{"formula": "Tl6Ge2O7", "sg": "#147", "xc": "DFT-r2SCAN", "occupation n_6s per Tl atom": 1.7, "centre of gravity of the occupied Tl 6s states with respect to the top of the valence band [eV]": -3.79, "occupation n_6p per Tl atom": 0.7, "centre of gravity of the occupied Tl 6p states with respect to the top of the valence band [eV]": -2.71, "occupation n_4s per Ge atom": 0.5, "centre of gravity of the occupied Ge 4s states with respect to the top of the valence band [eV]": -7.57}
{"formula": "TiCo3B2 (titanium cobalt boride)", "sg": "#191", "xc": "DFT-r2SCAN", "Drude plasma frequency [eV]": 3.98, "√⟨v_F²⟩ [×10⁵ m/s]": 3.62, "ρ0λ product [×10⁻¹⁶ Ω m²]": 12.0, "smallest principal plasma frequency [eV]": 2.44, "ωp,max [eV]": 5.97, "resistivity–mean free path product along the best axis [×10⁻¹⁶ Ω m²]": 5.66}
{"formula": "Rb4CdNp3O12 (rubidium cadmium neptunium oxide)", "sg": "#229", "xc": "DFT-HSE06", "computed band gap [eV]": 3.4}
{"formula": "Cu10Zn2Sb4S13", "sg": "#121", "case": "121Sb Mössbauer spectroscopy", "xc": "DFT-r2SCAN", "δ(Sb) relative to InSb [mm/s]": -2.88, "antimony nuclear quadrupole coupling e²Qq [mm/s]": 11.46, "principal component of the electric field gradient at the antimony site [×10²¹ V/m²]": -26.1, "Sb-site field-gradient asymmetry parameter": 0.37}
{"formula": "KAg2CuSe2 (potassium silver copper selenide)", "sg": "#12", "xc": "DFT-r2SCAN", "formation energy [eV atom⁻¹]": -0.5}
{"formula": "TaSi3C4", "sg": "Amm2", "xc": "GFN1-xTB (tight binding)", "volume per atom [Å^3/atom]": 12}
{"formula": "YPSe3S", "sg": "#2", "xc": "r2SCAN+rVV10 and r2SCAN", "frequency of the most intense IR-active phonon [cm^-1]": 577, "IIR of the strongest band [km/mol]": 402, "combined IR intensity of all vibrational modes [km/mol]": 1422, "frequency of the highest polar LO mode [cm^-1]": 596}
{"formula": "Ga5AlP2Sb4", "sg": "#1", "case": "neutral vacant gallium site (site 2 of 3), 24-atom cell, from the pure elements", "xc": "PET-OMat-S (machine-learned potential)", "E_f [eV]": 2.5}